First-principles data

Task: estimate the r²SCAN result for Sm7Rh3 [P63mc].
Answer: non-4f contribution to the total magnetic moment 0.43 μB per formula unit and magnetization excluding 4f moments 0.019 T

Task: estimate the r²SCAN result for HoFeC2 [Amm2].
Answer: non-4f contribution to the total magnetic moment 0.00 μB per formula unit

Q: What does r²SCAN give for Sm3Os2O10 [P-1]?
A: The non-4f contribution to the total magnetic moment is 0.00 μB per formula unit.

Task: estimate the r2SCAN+rVV10 result for HoUSe4 [C2/m].
Answer: non-4f contribution to the total magnetic moment 0.00 μB per formula unit

Q: What does r2SCAN+U give for Sr2Pb2ErCu3O8 [P4/mmm]?
A: The non-4f contribution to the total magnetic moment is 0.00 μB per formula unit.

Q: What does r²SCAN give for ErV2Ga4 [I4/mmm]?
A: The non-4f contribution to the total magnetic moment is 0.00 μB per formula unit.

Task: estimate the r²SCAN result for TbFe2Si2 [I4/mmm].
Answer: non-4f contribution to the total magnetic moment 5.03 μB per formula unit, magnetization excluding 4f moments 0.75 T and degree of spin polarisation at the Fermi energy in per cent (4f moments omitted) 14